Calculations on CrMnRuSb [F-43m] with DFT-r2SCAN yield a site moments (Cr) of -2.88 μB, a site moments (Mn) of 3.89 μB, a site moments (Ru) of 0.56 μB and a site moments (Sb) of 0.09 μB.
Calculations on CrFeCo14 [P4/mmm] with DFT-r2SCAN yield a site moments (Cr) of -2.74 μB and a site moments (Fe) of 3.04 μB.
Calculations on Y₂Zn₃ [Fdd2] with DFT-r2SCAN yield a site moments (Y) of 0.10 μB.
Calculations on CoNiPt14 [Amm2] with DFT-r2SCAN yield a site moments (Co) of 2.36 μB and a site moments (Ni) of 1.16 μB.
Calculations on Ti₃CoPd₂ [P4/mmm] with DFT-r2SCAN yield a site moments (Co) of 1.46 μB.
Calculations on NaTlUF6 [P-31c] with r2SCAN+U yield a site moments (U) of 1.66 μB.
With DFT-r2SCAN, we obtain for MgNi₂O₄ [I4₁/amd] a site moments (Ni) of 0.85 μB and a site moments (O) of 0.05 μB.
With DFT-r2SCAN, we obtain for NaCeS₂ [R-3m] a site moments (Ce) of 0.99 μB.
Calculations on Ag₃UI₂F₆ [C2/m] with r2SCAN+U yield a site moments (U) of 0.88 μB.
Calculations on La₂PuO₆ [Immm] with r2SCAN+U yield a site moments (Pu) of 2.32 μB.
Calculations on Hf₂MnCo₆ [Fmmm] with DFT-r2SCAN yield a site moments (Hf) of -0.31 μB and a site moments (Mn) of 2.91 μB.
Calculations on FeIrZn [Imm2] with DFT-r2SCAN yield a site moments (Fe) of 3.21 μB and a site moments (Ir) of 0.60 μB.
With r2SCAN+U, we obtain for Li₂TlCeBr₆ [R3] a site moments (Ce) of 1.01 μB.
Calculations on CePu₄Co₃ [P4/mbm] with DFT-r2SCAN yield a site moments (Ce) of -0.11 μB.
With DFT-r2SCAN, we obtain for TiNi4Pt7 [P-1] a site moments (Ti) of -0.19 μB.
With DFT-r2SCAN, we obtain for ZrTiAg4 [P4/mmm] a site moments (Zr) of -0.44 μB and a site moments (Ti) of 0.83 μB.